Compound; Space group; System; Method; Result
orthorhombic Co1 Si1 Ti1 (101) surface; Pnma, #62; Si termination above Ti; DFT (r2SCAN); moment within spheres of topmost atoms (Co) 0.42 μB
monoclinic Fe1 In3 O10 Ti2 (100) surface; P21, #4; O termination above O and 2 O; r²SCAN+U; moment within spheres of topmost atoms (Fe) 3.77 μB
tetragonal B1 Fe1 (112) surface; I41/amd, #141; B termination above Fe; DFT (r2SCAN); moment within spheres of topmost atoms (Fe) 2.34 μB
rhombohedral Ag3 Mn1 S8 Sc3 (0001) surface; R-3m, #166; a half-occupied layer of Ag termination above 4 S; DFT (r2SCAN); moment within spheres of topmost atoms (Mn) 3.12 μB
monoclinic Al23 Ce4 Ni6 (001) surface; C2/m, #12; 2 Al termination above Al; DFT (r2SCAN); moment within spheres of topmost atoms (Ce) 0.70 μB
wurtz-stannite Cu2MnSiS4 (110) surface; -; MnS termination above CuS; DFT (r2SCAN); moment within spheres of topmost atoms (Mn) 4.14 μB
orthorhombic Sc5 Ti1 Zn6 (100) surface; Cmmm, #65; Sc5 Ti1 Zn6 termination above Sc5 Ti1 Zn6; DFT (r2SCAN); moment within spheres of topmost atoms (Ti) 1.34 μB
Fe(IO3)3; P63; (11-20) surface, ending in half a plane of Fe over O; DFT (r2SCAN); moment within spheres of topmost atoms (Fe) 3.61 μB